Calculated properties

At the r2SCAN+D4 level, C1 Cu1 F1 O2 in I-42m shows a volumetric mass density of 3.05 g cm⁻³ and a decomposition energy (negative if stable) of 193 meV per atom.
Measurements on PbS (galena, Fm-3m) find a density of 7.597 g/cm³ (at STP). According to GGA-PBEsol, zinc-blende PbS has a volumetric mass density of 5.689 g cm⁻³, a mean NN distance of 2.831 angstrom, a unit cell dimension a of 6.537 angstrom and a min. NN distance for Pb of 2.831 angstrom.
At the r²SCAN level, Rb4Pb4Sn5 in I4mm shows a volumetric mass density of 5.28 g cm⁻³, a decomposition energy (negative if stable) of -4 meV per atom and a crystal binding energy relative to isolated atoms of 2.62 eV/atom.
According to r²SCAN, the zirconium copper germanide ZrCuGe in I4/mmm has a volumetric mass density of 7.71 g cm⁻³, a decomposition energy (negative if stable) of -44 meV per atom, a crystal binding energy relative to isolated atoms of 5.13 eV/atom and a DOS(E_F) of 0.27 per eV per atom.
According to r²SCAN, the potassium manganese nitride K₄MnN₃ in P-31m has a volumetric mass density of 2.08 g cm⁻³, a decomposition energy (negative if stable) of 110 meV per atom, a crystal binding energy relative to isolated atoms of 2.79 eV/atom and a DOS(E_F) of 0.06 per eV per atom.
According to r2SCAN+rVV10, Li5 N1 Se1 in P-6m2 has a volumetric mass density of 2.49 g cm⁻³ and a crystal binding energy relative to isolated atoms of 2.94 eV/atom.
According to r2SCAN+U, the rubidium lithium molybdenum fluoride Rb₂LiMoF₆ in Fm-3m has a volumetric mass density of 4.44 g cm⁻³.
According to r²SCAN, V2NiB2H in P4/mbm has a volumetric mass density of 6.34 g cm⁻³, a decomposition energy (negative if stable) of 69 meV per atom, a crystal binding energy relative to isolated atoms of 5.33 eV/atom and a DOS(E_F) of 0.43 per eV per atom.
According to r2SCAN+rVV10, the cesium gold antimonide CsAu₂Sb in P4/nmm has a volumetric mass density of 8.05 g cm⁻³, a decomposition energy (negative if stable) of 87 meV per atom and a crystal binding energy relative to isolated atoms of 3.12 eV/atom.
According to r2SCAN+rVV10, the cesium tantalum selenide CsTaSe₃ in P6₃mc has a volumetric mass density of 6.07 g cm⁻³, a decomposition energy (negative if stable) of 5 meV per atom and a crystal binding energy relative to isolated atoms of 4.62 eV/atom.
According to HSE, the lithium magnesium gallium oxide LiMg₆GaO₈ in P4/mmm has a volumetric mass density of 3.96 g cm⁻³ and a decomposition energy (negative if stable) of 50 meV per atom.
At the r2SCAN+rVV10 level, the potassium bismuth oxide KBiO₂ in Fdd2 shows a volumetric mass density of 6.40 g cm⁻³ and a crystal binding energy relative to isolated atoms of 3.79 eV/atom.
At the r2SCAN+rVV10 level, P4 Rb2 Si1 Zn3 in C222 shows a volumetric mass density of 3.91 g cm⁻³, a decomposition energy (negative if stable) of 13 meV per atom and a crystal binding energy relative to isolated atoms of 3.05 eV/atom.
According to r2SCAN+U+rVV10, the strontium calcium iron oxide SrCaFe₂O₄ in P4/mmm has a volumetric mass density of 4.85 g cm⁻³ and a decomposition energy (negative if stable) of 33 meV per atom.
According to r²SCAN, Zr5Ge4 in P63/mcm has a volumetric mass density of 7.22 g cm⁻³, a crystal binding energy relative to isolated atoms of 5.77 eV/atom and a DOS(E_F) of 0.42 per eV per atom.
At the r2SCAN+U level, the sodium uranium oxide NaU₂O₆ in R3 shows a volumetric mass density of 7.04 g cm⁻³ and a decomposition energy (negative if stable) of 54 meV per atom.
According to r2SCAN+rVV10, the strontium zinc chloride SrZnCl₄ in I4₁/a has a volumetric mass density of 3.28 g cm⁻³, a decomposition energy (negative if stable) of -9 meV per atom and a crystal binding energy relative to isolated atoms of 3.67 eV/atom.
At the GGA-PBE level, Cs2KBiF6 in Fm-3m shows a volumetric mass density of 4.47 g cm⁻³, a decomposition energy (negative if stable) of -34 meV per atom and a crystal binding energy relative to isolated atoms of 3.84 eV/atom.
According to r²SCAN, LiTiRhSn in F-43m has a volumetric mass density of 7.48 g cm⁻³ and a crystal binding energy relative to isolated atoms of 4.46 eV/atom.
According to r2SCAN+rVV10, the scandium indium tin selenide Sc₃In₃SnSe₇ in R3 has a volumetric mass density of 5.38 g cm⁻³, a decomposition energy (negative if stable) of 136 meV per atom and a crystal binding energy relative to isolated atoms of 4.23 eV/atom.
According to r2SCAN+rVV10, Ge5 La2 Si1 in Amm2 has a volumetric mass density of 6.48 g cm⁻³, a crystal binding energy relative to isolated atoms of 4.68 eV/atom and a DOS(E_F) of 0.381 per eV per atom.
According to r²SCAN, Tb2Ni2Cd in Cmmm has a volumetric mass density of 9.01 g cm⁻³, a decomposition energy (negative if stable) of -27 meV per atom and a DOS(E_F) of 0.64 per eV per atom.
At the r²SCAN level, GdHg3 in Pm-3m shows a volumetric mass density of 12.91 g cm⁻³, a crystal binding energy relative to isolated atoms of 1.73 eV/atom and a DOS(E_F) of 0.69 per eV per atom.
At the r²SCAN level, the sodium iridium platinum boride Na₂Ir₃Pt₃B₄ in P6/mmm shows a volumetric mass density of 12.95 g cm⁻³, a crystal binding energy relative to isolated atoms of 5.81 eV/atom and a DOS(E_F) of 0.25 per eV per atom.
At the GGA-PBE level, TlYO2 in P63/mmc shows a volumetric mass density of 7.83 g cm⁻³, a decomposition energy (negative if stable) of 93 meV per atom and a crystal binding energy relative to isolated atoms of 5.46 eV/atom.
According to r²SCAN, KBiS2 in Fd-3m has a volumetric mass density of 4.80 g cm⁻³, a decomposition energy (negative if stable) of 20 meV per atom and a crystal binding energy relative to isolated atoms of 3.17 eV/atom.
At the r2SCAN+rVV10 level, K₃Ba₂SrBi₃ intermetallic in Imm2 shows a volumetric mass density of 4.38 g cm⁻³, a decomposition energy (negative if stable) of 76 meV per atom and a crystal binding energy relative to isolated atoms of 2.71 eV/atom.
According to r²SCAN, the calcium titanium rhenium oxide Ca₂TiReO₆ in P-1 has a volumetric mass density of 5.55 g cm⁻³, a decomposition energy (negative if stable) of 95 meV per atom and a crystal binding energy relative to isolated atoms of 6.14 eV/atom.
At the GGA-PBE level, the calcium lanthanum nickel oxide CaLa₂NiO₆ in P2₁/c shows a volumetric mass density of 5.98 g cm⁻³ and a crystal binding energy relative to isolated atoms of 5.91 eV/atom.
According to r²SCAN, Hg4S3 in Pm-3n has a volumetric mass density of 7.71 g cm⁻³, a decomposition energy (negative if stable) of 96 meV per atom and a crystal binding energy relative to isolated atoms of 1.64 eV/atom.
According to r²SCAN, the cesium magnesium aluminum fluoride CsMgAlF₆ in Imma has a volumetric mass density of 3.90 g cm⁻³, a decomposition energy (negative if stable) of -43 meV per atom and a crystal binding energy relative to isolated atoms of 5.01 eV/atom.
At the optB86b-vdW level, Al3 P1 S3 in Pm shows a volumetric mass density of 2.32 g cm⁻³ and a decomposition energy (negative if stable) of 43 meV per atom.